DFT results

Ca4SmAsS4 [I4/m]
functional: r2SCAN
unit cell volume: 479.0 Å³
number of atoms in the cell: 20
volume per atom: 23.95 Å³

barium iron niobium oxide Ba3FeNb2O9 [P-3m1]
functional: r2SCAN
conventional cell volume: 205.3 Å³
number of formula units Z: 1

lead strontium tin oxide PbSrSn2O6 [P-6m2]
functional: r2SCAN
unit cell volume: 152.1 Å³
number of atoms in the cell: 10
volume per atom: 15.21 Å³

lanthanum cadmium silicide La2CdSi [Pmmm]
functional: HSE06
volume of the unit cell (4 atoms): 110.7 Å³

KCrTi3O8 [Cm]
functional: r2SCAN
conventional cell volume: 299.8 Å³
number of atoms in the cell: 26
volume per atom: 11.53 Å³

Sc7HfW11SbO48 [P1]
functional: r2SCAN
unit-cell volume: 1250 Å³
number of atoms in the cell: 68
volume per atom: 18.38 Å³

iridium fluoride IrF5 [Cmcm]
functional: PBE
volume of the conventional unit cell (Z = 4): 495.4 Å³

Zn2Si2P3Bi [C2]
functional: HSE06
unit-cell volume: 342.9 Å³
number of atoms in the cell: 16

niobium molybdenum aluminum silicide Nb3Mo3AlSi [R3]
functional: r2SCAN
unit cell volume (hexagonal axes, Z = 3): 380.6 Å³
volume per atom: 15.86 Å³

platinum aluminum germanide Pt7AlGe2 [I4/mmm]
functional: r2SCAN+D3(BJ)-ATM
cell volume (20 atoms): 314.6 Å³

CdSnS2 [R3m]
functional: PET-OMat-S+D3(BJ) (machine-learned potential)
cell volume (hexagonal axes, 12 atoms): 328.4 Å³
volume per atom: 27.37 Å³

intermetallic Pb5Bi4 [P21/m]
functional: r2SCAN+rVV10
cell volume V: 584.1 Å³
number of atoms in the cell: 18

MgGeO3 [R32]
functional: r2SCAN
cell volume V (hexagonal axes, 30 atoms): 288.0 Å³
volume per atom: 9.601 Å³

scandium gallium aluminum nitride Sc2GaAlN4 [P3m1]
functional: PET-MAD-S 1.6 (machine-learned potential)
unit cell volume (8 atoms): 100.7 Å³

MgGeO2I2 [Pmm2]
functional: LDA
volume of the unit cell (6 atoms): 119.5 Å³
volume per atom: 19.92 Å³

Pt3NiGe2Si2 [Pm]
functional: PET-OMat-S (machine-learned potential)
conventional cell volume (Z = 1): 123.1 Å³

Hg8Se2Te3S3 [Pm]
functional: PBE
unit cell volume: 504.5 Å³
number of formula units Z: 1

aluminum tungsten nitride Al2W3N6 [Cm]
functional: r2SCAN
conventional cell volume (Z = 2): 214.7 Å³

Sb4Se3Te3 [P2/m]
functional: r2SCAN+rVV10
unit cell volume (10 atoms): 301.8 Å³
volume per atom: 30.18 Å³

copper indium tin antimonide Cu2In2SnSb [P-4m2]
functional: PBEsol
unit cell volume: 128.3 Å³
number of atoms in the cell: 6

Mg2CdZnTe4 [R3m]
functional: LDA
cell volume V (hexagonal axes): 759.1 Å³
number of atoms in the cell: 24

Cr4BC [I422]
functional: MACE-MPA-0 (machine-learned potential)
volume of the unit cell (Z = 2): 107.3 Å³

NaLaP2O7 [Pnma]
functional: r2SCAN
cell volume (44 atoms): 586.5 Å³

B1 LiF
functional: PBE+D3(BJ)
unit-cell volume (8 atoms): 63.68 Å³

Mg4STe3 [R3m]
functional: PBEsol
unit-cell volume (hexagonal axes): 730.0 Å³
number of atoms in the cell: 24
volume per atom: 30.42 Å³

Sr3Ti2Si(BO3)6 [P-1]
functional: r2SCAN
cell volume V (30 atoms): 326.4 Å³

Sn3Si4As3P4 [P-6]
functional: rev-vdW-DF2
volume of the unit cell: 708.1 Å³
number of atoms in the cell: 28
volume per atom: 25.29 Å³

Hf3ZrN4 [Pm-3m]
functional: r2SCAN
unit cell volume: 93.60 Å³
number of formula units Z: 1

RbIClF [P21/m]
functional: r2SCAN+rVV10
volume of the conventional unit cell: 242.5 Å³
number of atoms in the cell: 8

Zn2SO4 [P2/c]
functional: MACE-MPA-0+D3(BJ) (machine-learned potential)
conventional cell volume: 201.2 Å³
number of formula units Z: 2

tin cadmium mercury selenide SnCdHgSe3 [P3m1]
functional: PBEsol
conventional cell volume: 186.4 Å³
number of atoms in the cell: 6

Pb2Si3Ge5 [Cm]
functional: PBE
cell volume V: 518.1 Å³
number of atoms in the cell: 20